orthorhombic Ba2MgBiSb (100) [#36], Ba2MgBiSb-terminated, with Ba2MgBiSb beneath, from the bulk band edges
functional: r2SCAN+rVV10
CBM depth below vacuum: 2.81 eV

monoclinic MnTi2O5 [#15]
functional: r2SCAN+U
compression modulus: 175 GPa

tetragonal BaAg4Sb2 (100) [#136], 4.2 Å thick film
functional: WC
surface energy γ: 0.84 J/m²

monoclinic Mg4IrAg [#12]
functional: DFT-r2SCAN
ε_1 at 633 nm: -5.3
imaginary part of the relative permittivity at 633 nm: 14

triclinic Al11O15N [#1]
functional: DFT-r2SCAN
formation energy: -3.13 eV atom⁻¹

Ca2LaFeO6 [Fm-3m]
functional: EV93
remark: not the ground state
conduction-band effective mass: 1.11 m₀

monoclinic LiNi4O5 (31-2) [#12]
functional: DFT-r2SCAN
r2SCAN molecular adsorption energy of H2: -0.13 eV

P-6m2 LiPd(10-11)/Fd-3m magnesium aluminate (111) junction, lattice match 3
functional: r2SCAN+rVV10
remark: this method failed a lab check: work of separation
interfacial work of separation: 3.11 J/m²

tetragonal Cr5S4 [#87], keeping the V5S4 lattice
functional: PET-OMat-S (machine-learned potential)
lowest zone-center optical phonon frequency (negative if imaginary): 127.6 cm^-1

hexagonal ZnO [#186], C_O, 2b site (1/3, 2/3, 0.96), under the growth conditions most favorable for the defect
functional: r2SCAN with HSE06 band edges
E_form at the VBM (q = +1): 2.91 eV
E_form at the VBM (q = 0): 4.23 eV
E_form at the VBM (q = -1): 6.44 eV
E_form at the VBM (q = -2): 9.60 eV

P42/mnm germanium dioxide (101) deposited on P63/mmc boron nitride (0001)
functional: r2SCAN+rVV10 with HSE06 band edges
VBO (GeO2 relative to BN): -2.16 eV
CBO (GeO2 relative to BN): -3.92 eV

cubic Au3TaSe4 [#215]
functional: DFT-r2SCAN
unit-cell edge length a: 6.079 angstrom

rhombohedral SnGeTe2 [#160], v_Sn, at the allowed chemical potentials that minimize its formation energy
functional: r2SCAN+rVV10 with HSE06 band edges
remark: Its formation energy is below zero at every Fermi level, so either the crystal takes up this defect in bulk, or a competing phase that would limit it isn't listed
formation energy for E_F in the middle of the band gap: -0.51 eV

AgPdSn2F11 [C2/m]
functional: DFT-r2SCAN
calculated E_g^dir: 0.95 eV
bandgap calculated with spin–orbit coupling (SOC): 0.82 eV

tetragonal La2Pd3AuSb4 [#115], neutral v_Sb (site 1 of 3), pure-element reservoirs, 30-atom supercell
functional: DFT-PBEsol
remark: doubtful: the cell's symmetry or starting geometry may have kept it from a lower structure
formation energy: 1.29 eV

orthorhombic BaPbHf2Ge3O12 [#19]
functional: DFT-r2SCAN
shear modulus: 39 GPa
Young's modulus: 93 GPa

monoclinic Cu2HgSnTe2S2 [#5], temp. 300 K
functional: r2SCAN+rVV10
median phonon MFP for thermal transport: 44 nm
median group speed of heat-conducting phonon modes: 1.6 km s⁻¹
median relaxation time of heat-carrying phonons: 30 ps

amorphous Si52Al28Ge20 oxide
functional: r2SCAN+rVV10
remark: a learned potential made the glass
harmonic vibrational heat capacity per unit mass at 500 K: 0.868 kJ/(kg K)
harmonic vibrational heat capacity per unit mass at 600 K: 0.919 kJ/(kg K)

tetragonal RhCo3Al4 [#123]
functional: DFT-HSE06
lowest zone-center optical phonon frequency (negative if imaginary): 121.2 cm^-1

orthorhombic Ho2Se3 [#70], temp. 300 K
functional: r2SCAN+rVV10
a-axis phonon thermal conductivity κ_ph: 2.9 W m⁻¹ K⁻¹
b-axis lattice thermal conductivity: 2.8 W m⁻¹ K⁻¹
c-axis phonon thermal conductivity k_ph: 2.8 W m⁻¹ K⁻¹

hexagonal NaBaPdH3 [#194], v_H
functional: r2SCAN with HSE06 band edges
PL FWHM (300 K, hole capture, initial charge 0): 0.43 eV

triclinic Na8Mn4O11 [#1]
functional: DFT-HSE06
size of the largest magnetic moment inside any manganese atomic sphere: 3.23 μB

tetragonal Na2SnF6 [#136]
functional: DFT-r2SCAN
formation energy: -2.94 eV atom⁻¹

triclinic KAgReBr3Cl3 [#1]
functional: MACE-MPA-0 (machine-learned potential)
remark: doubtful: it relaxed to a cell whose proportions differ from the given one's by over 8%
formation energy: -0.91 eV atom⁻¹

tetragonal In2TeS2 [#109]
functional: r2SCAN+rVV10 and r2SCAN
remark: signs depend on the cell's orientation
piezo coefficient d15: -7.9 pC/N
piezo coefficient d31: -4.8 pC/N
piezo coefficient d33: 8.4 pC/N

tetragonal Cu2BeSiTe4 [#121]
functional: r2SCAN + SOC
remark: The undoped crystal's own electrons and holes change the coefficient by 10 μV/K or more up to 10¹⁸ per cm³ at 300 K, up to 10¹⁹ at 600 K and up to 10²⁰ at 900 K, and the second set's often at heavier doping and lower temperature too. Those values, of which some even have their sign reversed, hang on the gap, and on giving electrons and holes the same relaxation time. r2SCAN usually makes a gap too narrow. HSE06 gives these bands a gap of 0.64 eV
intrinsic a-axis conductivity per unit relaxation time (σ_a/τ) at T = 300 K: 0.045 ×10¹⁸ per Ω m s
intrinsic a-axis conductivity per unit relaxation time (σ_a/τ) at T = 600 K: 0.65 ×10¹⁸ per Ω m s
intrinsic a-axis conductivity per unit relaxation time (σ_a/τ) at T = 900 K: 2.3 ×10¹⁸ per Ω m s
relaxation-time-normalized electrical conductivity of the undoped crystal parallel to the c axis at 300 K: 0.028 ×10¹⁸ per Ω m s
relaxation-time-normalized electrical conductivity of the undoped crystal parallel to the c axis at 600 K: 0.42 ×10¹⁸ per Ω m s
relaxation-time-normalized electrical conductivity of the undoped crystal parallel to the c axis at 900 K: 1.4 ×10¹⁸ per Ω m s

tetragonal Ra2CuHgO4 [#123]
functional: r2SCAN+U
mass per unit volume: 8.40 g/cm3
formation energy with SOC: -1.798 eV atom⁻¹

orthorhombic Mg3HgO4 [#44]
functional: DFT-PBEsol
remark: without LO-TO splitting
highest Γ-point phonon frequency: 587 cm^-1

cubic Eu3Sb5O12 [#217]
functional: DFT-r2SCAN
compression modulus: 65 GPa

monoclinic Cs2RbPaSe4 [#10]
functional: r2SCAN+rVV10
B/G: 1.86
longitudinal acoustic velocity: 3.00 km s⁻¹
S-wave velocity V_S: 1.68 km s⁻¹
average speed of sound: 1.87 km s⁻¹
θ_D: 167 K
minimum lattice contribution to the thermal conductivity: 0.32 W m⁻¹ K⁻¹

CsCl-type CsAu [#221], r²SCAN-relaxed geometry
functional: r2SCANh
calculated bandgap: 1.60 eV
experimental value: optical gap = 2.5 eV (strong excitonic absorption threshold, weaker absorption at lower energies, optical absorption)

perovskite CaZrS3 [#62]
functional: DFT-HSE06
average volume per atom: 22.2 Å³/atom